1. Rb2MgSnO4 [I-4]: derived from HSE06, and from the study of self-trapping (r²SCAN, with the carrier's self-interaction removed), with any spin-orbit correction calculated band gap, with any spin-orbit shift, less the depth of the self-trapped hole's level 2.51 eV
2. triclinic K₄(HNO₃)₃(NO₃)₄ [P1, No. 1]: derived from HSE06, and from the study of self-trapping (r²SCAN+rVV10, with the carrier's self-interaction removed), with any spin-orbit correction calculated band gap, with any spin-orbit shift, less the depth of the self-trapped hole's level 2.66 eV
3. AgInZrF8 [P-1]: derived from HSE06, and from the study of self-trapping (r²SCAN, with the carrier's self-interaction removed), with any spin-orbit correction calculated band gap, with any spin-orbit shift, less the depth of the self-trapped hole's level 1.73 eV
4. monoclinic Li₂Nb₄O₁₁ [C2/c, No. 15]: derived from HSE06, and from the study of self-trapping (r²SCAN, with the carrier's self-interaction removed), with any spin-orbit correction calculated band gap, with any spin-orbit shift, less the depth of the self-trapped hole's level 2.31 eV